According to r2SCAN+rVV10, Zr2Se3S3 (Pm) has a frequency of the highest phonon mode of 532 cm-1, a highest longitudinal-optic mode frequency at the Brillouin zone centre of 530 cm-1, a centroid of the phonon DOS of 198 cm-1, a Debye temperature θ_D from the average phonon frequency of 380 K, a largest phonon band gap of 116 cm-1 and an energy of zero-point lattice vibrations of 36.8 meV per atom.
According to r2SCAN+rVV10 with HSE06 band edges, a zinc-blende ZnTe(110)/orthorhombic BaPdS2(110) heterostructure has a VBO (film relative to the substrate) of 0.378 eV and a CBO (film relative to the substrate) of 1.21 eV.
At the GGA-PBEsol level, ordered In0.75Al0.25Sb0.5As0.5 (P3m1) shows a volume per atom of 30.0 Å³ per atom.
According to r2SCAN meta-GGA, Li2Zr3Sn3N (lithium zirconium tin nitride) (P63/mcm) has a calculated band-gap energy of 0.00 eV.